DFT results

Zr₃TiS₈ (zirconium titanium sulfide) (R3̄m, No. 166) by r2SCAN+rVV10 -> mean Zr on-site force constant 175 N/m, mean Ti on-site force constant 129 N/m, mean S on-site force constant 127 N/m
Mg-Rh-Sn compound Mg₃Rh₄Sn (P4/mmm, No. 123) by r²SCAN -> Rh 4d orbital occupancy per atom 8.7, EF-referenced center of mass of the occupied Rh 4d partial DOS -2.06 eV, Sn 5s orbital occupancy per atom 1.4, EF-referenced center of mass of the occupied Sn 5s partial DOS -8.30 eV, Sn 5p orbital occupancy per atom 2.9, EF-referenced center of mass of the occupied Sn 5p partial DOS -3.89 eV